Simulation summary

We ran revTPSS on cobalt monoboride (space group P63/mmc, #194) (at the lattice parameters of PtB) and found that its net magnetic moment is 0.00 μB per atom. When CCr3Ge (space group Cmcm, #63) is calculated with r²SCAN, the bulk modulus is 140 GPa. We ran PBEsol on elpasolite cesium silver bismuth bromide (pressurized to 1 GPa) and found that its volume is 33.9 Å³ per atom. We ran r²SCAN+rVV10 on the NbSe3Tl (201) surface (space group Cmc21, #36) and found that its surface energy is 0.34 J/m². When PtSe2 (space group P-3m1) is calculated with r²SCAN+rVV10, the cohesive energy is 4.28 eV per atom. When AgAuGeSr (space group Pmm2, #25) is calculated with r²SCAN, the density is 8.31 g/cm³, the energy above competing phases is 14 meV/atom, the cohesive energy is 3.54 eV/atom and the states at Fermi level is 0.42 per eV per atom. When Al3CoHf2 (space group P63/mmc, #194) is calculated with r²SCAN, the shear modulus is 105 GPa, the Young's modulus is 252 GPa, the Poisson ratio is 0.19, the density is 8.53 g/cm³, the hydrostatic bulk modulus is 137 GPa and the universal anisotropy index is 0.02. We ran r²SCAN+rVV10 with HSE06 band edges on the silica (001) [I-42d]/Ag2BaGeS4 (001) heterojunction and found that its valence offset (film less substrate) is -3.81 eV and its conduction offset (film less substrate) is 2.39 eV. We ran r²SCAN on InMgRhZr (space group F-43m, #216) and found that its volume is 18.0 Å³ per atom. When Tl2HgSiTe4 (space group I-42m) is calculated with PBEsol, the bulk modulus is 27 GPa. When the molybdenum (100)/Sr4As2O (001) interface, fit 2 is calculated with r²SCAN+rVV10 with HSE06 band edges (remark: this method failed a lab check: a barrier's change between two metals on one substrate), the electron barrier is 0.140 eV and the hole barrier is 1.61 eV. We ran HISS on the (001) surface of V10Mo (space group C2/m) (16.8 Å film) and found that its calculated band gap is 0.00 eV. When Cu2In5Sr (space group Immm, #71) is calculated with r²SCAN, the shear modulus is 31.1 GPa, the Young's modulus is 79.0 GPa, the Poisson ratio is 0.27, the density is 7.14 g/cm³, the hydrostatic bulk modulus is 56.9 GPa and the universal anisotropy index is 0.14. When the CdHg3Se2Te2 (11-20) surface (space group R3m, #160) (4.5 Å thin film) is calculated with HSE06, the surface ionization energy is 5.70 eV. We ran r²SCAN on the Ba2GaSe (100) surface (space group Cmcm, #63) (9.4 Å thin film) and found that its work function is 1.99 eV. When La2Ni2Sn (space group C2/c, #15) is calculated with r²SCAN, the resistivity times mean free path along worst axis is 55.0 ×10⁻¹⁶ Ω m². We ran r²SCAN on Au2Ca3Si3 (space group Cmcm, #63) and found that its formation energy is -0.69 eV per atom. We ran PBEsol on Al2Mg2MnS6 (space group C2/m, #12) and found that its formation energy is -1.10 eV per atom. When PbSn3Te4 (space group Pm-3m, #221) is calculated with r²SCAN, the formation energy is -0.32 eV per atom. We ran r²SCAN on BaIn2Pt (space group Cmcm, #63) and found that its net magnetic moment is 0.00 μB per atom. When palladium phosphide sulfide (space group Pbcn, #60) is calculated with r²SCAN, the electronic permittivity by r2SCAN is 12.12. When Cs2Sc2PaTe6 (space group C2/m) is calculated with r²SCAN+rVV10, the calculated least direct gap is 0.56 eV and the calculated band gap with spin-orbit coupling is 0.38 eV. When I2La2Pb (space group P-3m1, #164) is calculated with r²SCAN+rVV10 shifted to the HSE06 gap, the refractive index at long wavelengths is 3.50, the electronic permittivity is 12.3, the refractive index at 589 nm is 2.49, the birefringence at long wavelengths is 0.782, the birefringence at 589 nm is 1.154 and the onset of direct absorption at 1 per μm is 0.70 eV. We ran r²SCAN on AgAu2Ba6Ir (space group R3, #146) and found that its plasma frequency is 1.67 eV, its rms Fermi velocity is 3.03 ×10⁵ m/s, its lowest plasma frequency is 1.44 eV and its highest plasma frequency is 2.06 eV. We ran HSE06 on As2Ba2BrLa (space group P-3m1, #164) and found that its calculated least direct gap is 1.37 eV, its density is 5.04 g/cm³ and its energy above competing phases is 28 meV/atom. When Br6CdRb4 (space group R-3c, #167) is calculated with r²SCAN+rVV10, the bulk modulus is 17 GPa. We ran r²SCAN on the Au2Ga2ScZr (10-11) surface (space group P-6m2, #187) (Zr-terminated, with Ga beneath) and found that its work function is 3.78 eV. We ran TM on PbSc2 (space group P63/mmc, #194) and found that its density of states within about 0.4 eV of the Fermi level is 1.287 states/eV per atom. We ran r²SCAN on Cu3Si5Sr2 (space group Ibam, #72) and found that its volume is 17.4 Å³ per atom. When Na3S4U (space group P2/c, #13) is calculated with r²SCAN, the energy above hull is 0.0 meV/atom, the cohesive energy is 4.16 eV/atom, the density is 3.96 g/cm³ and the formation energy with spin-orbit coupling is -1.609 eV/atom. When GeMn2Mo (space group I4/mmm, #139) (double counting: fixed, bands: pbesol, kelvin: 600) is calculated with PBEsol+DMFT at 600 K with a fixed double counting, the magnetic ions' share of the states at the poorer edge of the gap by DMFT, taken as 0 if there is no gap or a wide band sets it is 0.00 %. When the Ge2LaRu2 (001) surface (space group I4/mmm, #139) (Ge-terminated, with 2 Ru beneath) is calculated with r²SCAN, the work function is 4.96 eV.